DFT results

BaVSe3 (Cmc21) / r2SCAN+rVV10 / V local moment 1.13 Bohr magnetons
Na4Pu3ZrS8 (R-3m, no. 166) / r2SCAN / Pu local moment 4.85 Bohr magnetons / Zr local moment 0.21 Bohr magnetons
PuIClF (R3m, no. 160) / r2SCAN+rVV10 / Pu local moment 4.47 Bohr magnetons / I local moment -0.04 Bohr magnetons
Y6IrIn2 (Amm2, no. 38) / r2SCAN / Ir local moment 0.03 Bohr magnetons / In local moment -0.08 Bohr magnetons
Ni4IrPt5 (P4/mmm, no. 123) / r2SCAN / Ir local moment -0.10 Bohr magnetons
LaRhPO (P4/nmm, no. 129) / r2SCAN / Rh local moment 0.29 Bohr magnetons
Fr2NaCmBr6 (Fm-3m, no. 225) / r2SCAN+rVV10 / local magnetic moment on Cm 6.72 Bohr magnetons
Cu3GeCl2F6 (C2/m, no. 12) / r2SCAN+U / Cl local moment 0.05 Bohr magnetons
CrAsSe (P213, no. 198) / r2SCAN / Cr local moment 2.94 Bohr magnetons / As local moment -0.14 Bohr magnetons / Se local moment -0.06 Bohr magnetons
ScZrMnNi3 (R3m, no. 160) / r2SCAN / Sc local moment -0.28 Bohr magnetons / Zr local moment -0.37 Bohr magnetons / Mn local moment 3.14 Bohr magnetons / Ni local moment 0.36 Bohr magnetons
Ac6PuO12 (R-3) / r2SCAN+U / Pu local moment 2.22 Bohr magnetons
Cs2NiPu3O12 (R-3m, no. 166) / r2SCAN / Ni local moment 1.52 Bohr magnetons